[evGW0@PBEsol] FeSi-type OsSi (P213): median energy of the optical transitions = 3.970 eV
[r2SCAN] Na₂ZnSiSe₄ (I4̄2m, #121), fixed Na₂CdSiSe₄ cell: median energy of the optical transitions = 5.913 eV
[MGGAC] ordered chalcopyrite ZnSnP₂, (001) plane strained biaxially by +2%: median energy of the optical transitions = 4.905 eV
[PBEsol] Li2GeS3 (Imm2): median energy of the optical transitions = 6.092 eV, hole mass (harmonic mean over directions) = 1.040 m_e